compound & space group & system & theory & remark & result \\
\hline
AgZnInSe$_3$ (silver zinc indium selenide) & No. 8 & - & r²SCAN+rVV10 & - & elastic constant C$_{46}$ -5.6 GPa \\
ZrGa intermetallic & No. 63 & - & r2SCAN meta-GGA & - & wavelength of the reflectance dip 520 nm; reflectance R(λ$_{dip}$) 39 % \\
LaCuIn$_2$ intermetallic & No. 139 & - & r2SCAN meta-GGA & - & ω$_p$ 4.44 eV; √⟨v_F²⟩ 6.33 ×10⁵ m/s; ρλ 17.4 ×10⁻¹⁶ Ω m²; minimum unscreened plasma frequency 3.49 eV; maximum Drude plasma frequency 4.85 eV; best-axis ρλ 14.9 ×10⁻¹⁶ Ω m² \\
LiSn2BrCl4 & C2/m & - & r²SCAN+rVV10 & - & Li–Cl nearest-neighbor distance 2.54 Å; Sn–Cl nearest-neighbor distance 2.76 Å; Sn–Br nearest-neighbor distance 3.09 Å \\
As$_2$In$_4$PSb & No. 6 & m/n superlattice, m = 2, n = 2 & DFT (PBEsol) & - & formation enthalpy -0.13 eV/atom \\
Li$_2$CaAg$_2$Bi$_2$ intermetallic & No. 166 & - & HSE06 hybrid DFT & doubtful: it includes the strain energy of another functional's geometry & formation enthalpy -0.51 eV/atom \\
Ag$_2$Sb$_2$SeTe & No. 14 & m/n superlattice, m = 2, n = 2 & PET-OMat-S (machine-learned potential) & - & Voigt–Reuss–Hill shear modulus 9.63 GPa; modulus of elasticity (Hill average) 26.32 GPa; VRH Poisson's ratio 0.367; polycrystalline longitudinal sound velocity 2.821 km/s; transverse wave speed c$_T$ in a polycrystalline solid 1.293 km/s; elastic-constant Debye temperature T$_D$ 136.6 K \\
thallium carbonate & No. 12 & (001) facet, O-terminated, with Tl beneath & r²SCAN+rVV10 & - & mean in-plane tensile surface stress 0.1 N/m \\
Rb$_2$CaH$_4$ (rubidium calcium hydride) & No. 139 & - & r2SCAN meta-GGA & - & formation enthalpy -0.43 eV/atom \\
Ba$_2$InBi$_2$ intermetallic & No. 36 & - & r²SCAN+rVV10 & - & density of states at the Fermi energy including spin-orbit interaction 0.33 per eV per atom \\
KCuRhBr$_6$ (potassium copper rhodium bromide) & No. 5 & - & r²SCAN+rVV10 & - & effective density of states in the valence band at 300 K 2.6e+20 cm⁻³; energy separation to the next valence band of the same spin 0.20 eV; energy distance to the opposite-spin VBM 0.23 eV \\
GaV$_2$O$_5$ (gallium vanadium oxide) & No. 2 & - & r2SCAN meta-GGA & - & E_above_hull 11 meV per atom; crystal binding energy relative to isolated atoms 5.78 eV/atom; theoretical density 5.13 g cm⁻³ \\
Ta$_2$Ge (tantalum germanide) & No. 62 & - & r2SCAN meta-GGA & - & bulk resistivity times mean free path along the axis where the product is largest 32.4 ×10⁻¹⁶ Ω m² \\
cadmium telluromolybdate & No. 113 & antimony-on-tellurium substitution (Sb$_{\mathrm{Te}}$), under the most favorable growth conditions for the defect & r²SCAN+rVV10 with HSE06 band edges & - & midgap formation energy 1.24 eV \\
tungsten diboride & No. 59 & - & r2SCAN meta-GGA & - & formation enthalpy -0.35 eV/atom \\
ZrCoNi$_4$ intermetallic & No. 216 & pressure: 2.5 GPa & r2SCAN meta-GGA & - & lowest q = 0 optical phonon frequency ν$_{opt}$ (minus sign if imaginary) 119.7 1/cm \\
CaAu3Sb & P21/c & - & r2SCAN meta-GGA & - & magnitude of the Sb quadrupole coupling constant 146 MHz; highest ν$_{NQR}$(Sb) 39.0 MHz \\
Li$_2$MgHgN$_2$ (lithium magnesium mercury nitride) & No. 160 & - & DFT (PBEsol) & - & formation enthalpy -0.22 eV/atom \\
SrMn7O12 & Im-3 & - & r²SCAN+U & - & saturation magnetisation μ_0M_s 1.54 T; spin polarization at the Fermi level 100 % \\
C$_{12}$H$_7$CuF$_5$N & No. 2 & - & r²SCAN + SOC & - & VB spin splitting 0.00 meV; valence-band spin-splitting coefficient α 0.00 eV Å; spin-orbit-induced spin splitting in the conduction band 0.00 meV; conduction-band spin-splitting coefficient α 0.00 eV Å \\
delafossite PtCoO$_2$ (01-12) on antiferroelectric PbZrO$_3$ (001) & - & - & r²SCAN+rVV10 & this method failed a lab check: work of separation & work of separation W$_{sep}$ 1.98 J/m2 \\
tetragonal BaWO$_4$ (001) on tetragonal Ga$_2$AsP (001) [zincblende (100)] & - & - & r²SCAN+rVV10 & - & work of separation W$_{sep}$ 0.84 J/m2; minimum distance across the interface d$_{min}$ 2.10 Å; interfacial dipole -1.66 eV \\
C8H12N2O3 & P-1 & - & r²SCAN+rVV10 & - & elastic constant C$_{11}$ 20.6 GPa; elastic constant C$_{12}$ 5.4 GPa; elastic constant C$_{13}$ 12.0 GPa; elastic constant C$_{22}$ 22.3 GPa; elastic constant C$_{23}$ 15.4 GPa; elastic constant C$_{33}$ 27.3 GPa \\
LiK2BiF6 & R-3 & - & HISS & - & electron effective mass m* 1.70 m_e \\